Computed values

Within isotropic Eliashberg theory in r2SCAN, orthorhombic Sc₄ZrN₅ in Immm, No. 71 is found to have a superconducting T_c within the isotropic approximation to Eliashberg theory of 0.0 K.
orthorhombic TiGeSi in Cmcm, No. 63 was studied in isotropic Eliashberg theory in r2SCAN, where its superconducting T_c within the isotropic approximation to Eliashberg theory equals 0.0 K.
Within isotropic Eliashberg theory in r2SCAN, orthorhombic Y₃C in Immm, No. 71 is found to have a superconducting T_c within the isotropic approximation to Eliashberg theory of 4.1 K.
Within isotropic Eliashberg theory in PBEsol, orthorhombic KAgCd in Imma, No. 74 is found to have a superconducting T_c within the isotropic approximation to Eliashberg theory of 0.0 K.
Within Eliashberg theory (on r2SCAN's linear response, with PBEsol's spin-orbit correction), monoclinic Rh₅Pt₂ in C2/m, No. 12 (spin-orbit: if heavy) is found to have a superconducting T_c within the isotropic approximation to Eliashberg theory of 0.7 K, a r2SCAN superconducting critical temperature from the anisotropic Eliashberg equations with any spin–orbit coupling (SOC) correction applied of 0.8 K, an electron-phonon coupling constant of 0.44, an α²F-weighted log-average phonon energy from r2SCAN, including any correction for SOC of 18.3 meV, a Sommerfeld coefficient γ (r2SCAN, SOC-corrected where applicable) of 32.73 mJ/(mol K²) and a clean-limit London penetration depth (r2SCAN, with any spin-orbit correction) of 35 nm.